rhombohedral Cr$_{2}$(SO$_{4}$)$_{3}$ [R$\bar{3}$], (0001) slab, outermost layer CrO$_{3}$, subsurface 3 O | r2SCAN+U | Cr magnetic moment (topmost sites, within atomic spheres) 2.43 μ_B